Simulation summary

crystal  symmetry  case  functional  remark  formation energy with Fermi level in mid gap [eV]
Li5La5Si4N12  P-4b2  C on N's site, site 4g at 0.21 0.71 0, in the growth that favours it most  r2SCAN with HSE06 band edges  -  1.61
CuGaOS  P2<sub>1</sub>/c  Fe<sub>Cu</sub>, under the most favorable growth conditions for the defect  r2SCAN with HSE06 band edges  -  1.02
Ag<sub>3</sub>HfF<sub>7</sub>  Cm  V<sub>F</sub>, 4b lattice site, (x, y, z) = (0.36, 0.19, 0.86), growth limit where this defect forms most easily  r2SCAN with HSE06 band edges  further charges may be stable  0.70
NaPrO2  I41/amd  Pr vacancy, in the growth that favours it most  r2SCAN with HSE06 band edges  -  1.74
Ag<sub>2</sub>SnSe<sub>2</sub>S  Cmc2<sub>1</sub>  V<sub>Se</sub>, under the most favorable growth conditions for the defect  r2SCAN+rVV10 with HSE06 band edges  further charges may be stable  0.92
Te<sub>2</sub>SO<sub>7</sub>  Pmn2<sub>1</sub>  V<sub>Te</sub>, under the most favorable growth conditions for the defect  r2SCAN+rVV10 with HSE06 band edges  From another starting structure this defect rearranged the whole cell, so a lower form exists, its energies are upper limits, and its levels may be wrong  2.22
AgAlTeSe  I212121  Mg on Al's site, in the growth that favours it most  r2SCAN+rVV10 with HSE06 band edges  -  0.65
wurtzite-derived beryllium silicon nitride  -  V<sub>N</sub>, 4a site at x = 0.08, y = 0.62, z = 0.37, growth conditions giving the lowest defect formation energy  r2SCAN with HSE06 band edges  -  2.35